| Formula | Symmetry | System | Method | Remark | Result |
|---|---|---|---|---|---|
| Sr4Pd3Zn | No. 25 | - | DFT (r2SCAN) | - | mean atoms-in-molecules (AIM) basin volume for Sr 22.0 Å3; mean atoms-in-molecules (AIM) basin volume for Pd 35.7 Å3; mean atoms-in-molecules (AIM) basin volume for Zn 31.4 Å3 |
| CeH2Cl6 | No. 15 | - | r²SCAN+rVV10 | - | Bader partial charge averaged over Ce sites 2.20 e; Bader partial charge averaged over H sites 0.35 e; Bader partial charge averaged over Cl sites -0.48 e |
| spinel MgSc2Se4 | Fd-3m | - | DFT (r2SCAN) | - | volume 24.9 Å³ per atom |
| FePt2 | No. 139 | - | r²SCAN with spin-orbit coupling, self-consistent | - | self-consistent r2SCAN magnetocrystalline anisotropy constant K 2.65 MJ/m³; MAE per magnetic atom (r2SCAN, self-consistent) 0.713 meV |
| Ca2Pd2P | No. 15 | - | DFT (r2SCAN) | - | mean atoms-in-molecules (AIM) basin volume for Ca 13.6 Å3; mean atoms-in-molecules (AIM) basin volume for Pd 23.7 Å3; mean atoms-in-molecules (AIM) basin volume for P 24.4 Å3 |
| Y8GaAs3Se4 | No. 166 | - | DFT (r2SCAN) | - | real relative permittivity (n² − k²) at 633 nm 3.2; absorptive part ε_2 of the complex permittivity for 633 nm light 4.8 |
| Ti4NiAg | No. 123 | - | hybrid DFT (HSE06) | - | single-crystal elastic constant C33 164.4 GPa; single-crystal elastic constant C44 70.44 GPa; Poisson's ratio (Hill) 0.312; polycrystalline longitudinal elastic wave velocity v_l 5.793 km/s; polycrystalline shear wave velocity 3.026 km/s; Debye characteristic temperature from elastic data 401.8 K |
| strontium titanium oxide | No. 167 | Al(Ti) defect, at the chemical potential limit most favorable to the defect | r²SCAN with HSE06 band edges | further charges may be stable; By its imaginary polar vibration the perfect crystal would distort at 0 K, and these numbers are for the undistorted form | formation energy in the -1 charge state with the Fermi level at the valence band maximum 1.47 eV |
| Hf9In2Ga | P4/mmm | - | DFT (r2SCAN) | - | absolute value of the nuclear quadrupole coupling constant of gallium 2.94 MHz; max. NQR freq. (Ga) 1.47 MHz |
| LiRhPtSi | No. 216 | - | DFT (r2SCAN) | - | Li–Pt nearest-neighbor distance 2.52 angstrom; Li–Rh nearest-neighbor distance 2.52 angstrom; Rh–Si nearest-neighbor distance 2.52 angstrom |
| monolayer WS2 on TiN(100) | - | - | r²SCAN+rVV10 with HSE06 band edges | this method failed a lab check: a barrier's change between two contacts, against spectra | n-type Schottky barrier height 0.137 eV; p-type Schottky barrier height 1.93 eV |
| Y2Ni3PtGa4 | No. 115 | - | DFT (r2SCAN) | - | reflectivity at 450 nm 51 %; reflectivity at 550 nm 52 %; reflectivity at 633 nm 56 %; reflectivity at 650 nm 58 % |